First-principles data

| crystal | space group | functional | remark | bulk modulus B [GPa] | measured |
|---|---|---|---|---|---|
| monoclinic Sc$_{4}$SnSbTe$_{2}$ | P2/m | r2SCAN+rVV10 | - | 68 | - |
| CaLa2H8 | Immm | DFT-r2SCAN | - | 66 | - |
| rhombohedral SrIrF$_{6}$ | R-3 | DFT-r2SCAN | doubtful: it relaxed to a cell whose proportions differ from the given one's by over 8% | 13 | - |
| Li2SO4·H2O | P21 | DFT-r2SCAN | - | 31 | bulk modulus 31.3 GPa (single crystal, 298 K, Reuss value from measured single-crystal elastic constants) |
| trigonal SiBiSe$_{3}$ | P-31m | DFT (LDA) | - | 30 | - |
| monoclinic Ti$_{2}$TcO$_{6}$ | C2/m | DFT-r2SCAN | - | 186 | - |
| hexagonal VCrB$_{4}$ | P6/mmm | DFT-r2SCAN | - | 255 | - |
| monoclinic C$_{9}$H$_{15}$N$_{9}$OZn | Cc | r2SCAN+rVV10 | - | 22 | - |